Calculated properties

phonons alone in r2SCAN, at 300 K gives Th2GeAs (R-3m) an electron λ_mfp (300 K, r2SCAN) of 9.6 nm. phonons alone in r2SCAN, at 300 K predicts that NaZr2CO2 (P-3m1) has an electron λ_mfp (300 K, r2SCAN) of 6.7 nm.